Simulation summary

Task: estimate the r²SCAN result for VNa6O5Br (space group F-43m, cubic).
Answer: electrons per atom (filled shells, V 3d) 3.0, band centre from the valence band top (filled shells, V 3d) -4.00 eV, electrons per atom (filled shells, O 2p) 5.1, band centre from the valence band top (filled shells, O 2p) -2.33 eV, electrons per atom (filled shells, Br 4p) 5.7 and band centre from the valence band top (filled shells, Br 4p) -2.33 eV

Q: What does r²SCAN give for GaNbMn2 (space group P4/mmm, tetragonal)?
A: The electrons per atom (filled shells, Ga 4p) is 2.6 and the band centre from the Fermi level (filled shells, Ga 4p) is -3.55 eV.

Q: What does r2SCAN+rVV10 give for La2I3Cl3 (space group P-6)?
A: The electrons per atom (filled shells, La 5d) is 1.7, the electrons per atom (filled shells, La 4f) is 0.2, the band centre from the valence band top (filled shells, La 4f) is -1.43 eV, the electrons per atom (filled shells, I 5p) is 5.2, the band centre from the valence band top (filled shells, I 5p) is -1.16 eV and the electrons per atom (filled shells, Cl 3p) is 5.4.

Task: estimate the r2SCAN+rVV10 result for C13H9NO2 (space group P21).
Answer: electrons per atom (filled shells, C 2p) 2.7, band centre from the valence band top (filled shells, C 2p) -5.32 eV, electrons per atom (filled shells, H 1s) 0.6, band centre from the valence band top (filled shells, H 1s) -6.48 eV, electrons per atom (filled shells, O 2p) 4.4 and band centre from the valence band top (filled shells, O 2p) -4.49 eV

Task: estimate the r²SCAN result for LuBaLiO3 (space group Cmcm, orthorhombic).
Answer: electrons per atom (filled shells, O 2p) 5.2 and band centre from the valence band top (filled shells, O 2p) -1.70 eV

Task: estimate the r2SCAN+rVV10 result for C18H8CuF4N2O4 (space group P-1, triclinic).
Answer: electrons per atom (filled shells, N 2p) 3.5, band centre from the valence band top (filled shells, N 2p) -5.15 eV, electrons per atom (filled shells, H 1s) 0.7, band centre from the valence band top (filled shells, H 1s) -6.32 eV, electrons per atom (filled shells, Cu 3d) 9.3 and band centre from the valence band top (filled shells, Cu 3d) -2.12 eV

Task: estimate the r2SCAN+rVV10 result for C8H4B2S6 (space group P21/c, monoclinic).
Answer: electrons per atom (filled shells, C 2p) 3.1, electrons per atom (filled shells, H 1s) 0.6, band centre from the valence band top (filled shells, H 1s) -7.02 eV, electrons per atom (filled shells, B 2p) 2.3, electrons per atom (filled shells, S 3p) 4.0 and band centre from the valence band top (filled shells, S 3p) -3.61 eV

Q: What does r2SCAN+U give for OsIn2MnO8 (space group Cmmm, orthorhombic)?
A: The electrons per atom (filled shells, Mn 3d) is 4.9, the band centre from the valence band top (filled shells, Mn 3d) is -3.46 eV, the electrons per atom (filled shells, In 5s) is 0.5, the band centre from the valence band top (filled shells, In 5s) is -5.88 eV, the electrons per atom (filled shells, In 5p) is 0.7 and the band centre from the valence band top (filled shells, In 5p) is -4.34 eV.

Q: What does r²SCAN give for Sn2AlCaBa2 (space group Ibam, orthorhombic)?
A: The electrons per atom (filled shells, Sn 5p) is 3.9 and the band centre from the Fermi level (filled shells, Sn 5p) is -2.08 eV.

Q: What does r²SCAN give for AlMg11Y (space group C2/m, monoclinic)?
A: The electrons per atom (filled shells, Y 4d) is 2.7, the band centre from the Fermi level (filled shells, Y 4d) is -1.24 eV, the electrons per atom (filled shells, Al 3p) is 3.7 and the band centre from the Fermi level (filled shells, Al 3p) is -2.63 eV.

Task: estimate the r²SCAN result for Sc5Ni2PtIn2 (space group P4/mbm).
Answer: electrons per atom (filled shells, In 5s) 1.2, band centre from the Fermi level (filled shells, In 5s) -5.91 eV, electrons per atom (filled shells, In 5p) 2.6 and band centre from the Fermi level (filled shells, In 5p) -2.60 eV

Q: What does r²SCAN give for Bi2La2OS4F (space group P-4m2, tetragonal)?
A: The electrons per atom (filled shells, Bi 6p) is 2.0, the band centre from the Fermi level (filled shells, Bi 6p) is -4.32 eV, the electrons per atom (filled shells, O 2p) is 4.8, the band centre from the Fermi level (filled shells, O 2p) is -4.28 eV, the electrons per atom (filled shells, S 3p) is 4.6 and the band centre from the Fermi level (filled shells, S 3p) is -3.94 eV.

Q: What does r²SCAN give for Cu3Pt4Sb (space group I4/mmm, tetragonal)?
A: The electrons per atom (filled shells, Pt 5d) is 9.1, the band centre from the Fermi level (filled shells, Pt 5d) is -3.52 eV, the electrons per atom (filled shells, Cu 3d) is 9.8, the band centre from the Fermi level (filled shells, Cu 3d) is -2.54 eV, the electrons per atom (filled shells, Sb 5s) is 1.6 and the band centre from the Fermi level (filled shells, Sb 5s) is -10.89 eV.

Q: What does r2SCAN+U give for lindgrenite (Cu3Mo2O10H2)?
A: The electrons per atom (filled shells, Cu 3d) is 9.1, the band centre from the valence band top (filled shells, Cu 3d) is -3.10 eV, the electrons per atom (filled shells, Mo 4d) is 3.4, the band centre from the valence band top (filled shells, Mo 4d) is -4.01 eV, the electrons per atom (filled shells, O 2p) is 4.9 and the band centre from the valence band top (filled shells, O 2p) is -2.73 eV.

Task: estimate the r2SCAN+rVV10 result for GeSeCl2 (space group Pnna, orthorhombic).
Answer: electrons per atom (filled shells, Ge 4s) 1.2, band centre from the valence band top (filled shells, Ge 4s) -9.83 eV, electrons per atom (filled shells, Ge 4p) 2.1, electrons per atom (filled shells, Se 4p) 4.3, band centre from the valence band top (filled shells, Se 4p) -1.81 eV and electrons per atom (filled shells, Cl 3p) 5.3

Task: estimate the r²SCAN result for Ta4C2SbAs (space group P-6m2, hexagonal).
Answer: electrons per atom (filled shells, Sb 5p) 3.5, band centre from the Fermi level (filled shells, Sb 5p) -4.32 eV, electrons per atom (filled shells, As 4s) 1.5, band centre from the Fermi level (filled shells, As 4s) -12.40 eV, electrons per atom (filled shells, As 4p) 3.7 and band centre from the Fermi level (filled shells, As 4p) -4.45 eV

Task: estimate the r²SCAN result for RhIr3Ga4 (space group P4/mmm).
Answer: electrons per atom (filled shells, Rh 4d) 8.4, band centre from the Fermi level (filled shells, Rh 4d) -3.33 eV, electrons per atom (filled shells, Ir 5d) 8.1, band centre from the Fermi level (filled shells, Ir 5d) -3.71 eV, electrons per atom (filled shells, Ga 4s) 1.0 and band centre from the Fermi level (filled shells, Ga 4s) -8.69 eV

Task: estimate the r²SCAN result for TaV2InC2 (space group P63/mmc).
Answer: electrons per atom (filled shells, Ta 5d) 3.8, electrons per atom (filled shells, V 3d) 3.9, band centre from the Fermi level (filled shells, V 3d) -2.49 eV, electrons per atom (filled shells, In 5s) 1.1, band centre from the Fermi level (filled shells, In 5s) -6.05 eV and electrons per atom (filled shells, In 5p) 2.3

Q: What does r²SCAN give for In4ScY3 (space group P4/mmm, tetragonal)?
A: The electrons per atom (filled shells, Y 4d) is 2.1, the band centre from the Fermi level (filled shells, Y 4d) is -2.03 eV, the electrons per atom (filled shells, Sc 3d) is 1.9, the band centre from the Fermi level (filled shells, Sc 3d) is -1.74 eV, the electrons per atom (filled shells, In 5s) is 1.2 and the band centre from the Fermi level (filled shells, In 5s) is -6.01 eV.

Q: What does r²SCAN give for Au2Pd3Ge (space group Cmmm, orthorhombic)?
A: The electrons per atom (filled shells, Pd 4d) is 9.4, the band centre from the Fermi level (filled shells, Pd 4d) is -3.05 eV, the electrons per atom (filled shells, Au 5d) is 9.7, the band centre from the Fermi level (filled shells, Au 5d) is -4.20 eV, the electrons per atom (filled shells, Ge 4s) is 1.4 and the band centre from the Fermi level (filled shells, Ge 4s) is -9.50 eV.

Task: estimate the r²SCAN result for NdRu2P2 (space group I4/mmm).
Answer: electrons per atom (filled shells, Nd 5d) 2.2, band centre from the Fermi level (filled shells, Nd 5d) -3.10 eV, electrons per atom (filled shells, Ru 4d) 7.4, band centre from the Fermi level (filled shells, Ru 4d) -3.27 eV, electrons per atom (filled shells, P 3p) 3.4 and band centre from the Fermi level (filled shells, P 3p) -5.10 eV

Q: What does r2SCAN+rVV10 give for Cs3TeO4Cl (space group P-43m, cubic)?
A: The electrons per atom (filled shells, Cs 5p) is 6.0, the band centre from the valence band top (filled shells, Cs 5p) is -5.98 eV, the electrons per atom (filled shells, Te 5s) is 0.7, the band centre from the valence band top (filled shells, Te 5s) is -7.58 eV, the electrons per atom (filled shells, Te 5p) is 1.4 and the band centre from the valence band top (filled shells, Te 5p) is -3.34 eV.

Q: What does r²SCAN give for Cs3B12H12I (space group R-3m, rhombohedral)?
A: The electrons per atom (filled shells, Cs 5p) is 6.0, the band centre from the valence band top (filled shells, Cs 5p) is -6.91 eV, the electrons per atom (filled shells, B 2p) is 2.4, the electrons per atom (filled shells, H 1s) is 1.0, the band centre from the valence band top (filled shells, H 1s) is -3.11 eV and the electrons per atom (filled shells, I 5p) is 5.7.

Task: estimate the r2SCAN+rVV10 result for Ca3Ga2Sb4 (space group Pnnm).
Answer: electrons per atom (filled shells, Ga 4s) 1.2, band centre from the Fermi level (filled shells, Ga 4s) -7.27 eV, electrons per atom (filled shells, Ga 4p) 2.0, electrons per atom (filled shells, Sb 5s) 1.6, band centre from the Fermi level (filled shells, Sb 5s) -9.39 eV and electrons per atom (filled shells, Sb 5p) 4.2